Zr₂Ir₃Ni₃ (space group Pmmm), cobalt substituting for nickel (next to 6 Ir, 2 Ni and 4 Zr), site fraction 1/12 by hybrid DFT (HSE06) → DOS within ~0.4 eV of EF 0.545 states/eV per atom
Ca₂Zn₂As₃ (space group C2/m), positive charge carriers (holes) by HSE06 + spin-orbit coupling → Seebeck coefficient S at T = 600 K and doping concentration 1e+18 cm⁻³ 555 μV/K, Seebeck coefficient S at T = 600 K and doping concentration 1e+19 cm⁻³ 358 μV/K, Seebeck coefficient S at T = 600 K and doping concentration 1e+20 cm⁻³ 164 μV/K, Seebeck coefficient S at T = 600 K and doping concentration 1e+21 cm⁻³ 28 μV/K
potassium tetraselenoantimonate (space group R3c) by r2SCAN + spin-orbit coupling → undoped Seebeck coefficient at 900 K -268 μV/K
HfZrO4 (space group I41md), at 600 K by DFT (r2SCAN) → median mean free path of heat-carrying phonons 18 nm, median group speed of heat-conducting phonon modes 3.3 km s⁻¹, median relaxation time of heat-carrying phonons 4.4 ps